DFT results

Formula	Symmetry	Functional	Remark	Result
RuLiP<sub>2</sub>O<sub>6</sub>	R3	HSE06	doubtful: it relaxed to a cell whose proportions differ from the given one's by over 8%	cell volume V (hexagonal axes) 605.9 Å³; number of atoms in the cell 30; volume per atom 20.20 Å³
Ga<sub>3</sub>MnTi<sub>6</sub>	P2<sub>1</sub>/m	r2SCAN	-	cell volume V 307.2 Å³; number of atoms in the cell 20; volume per atom 15.36 Å³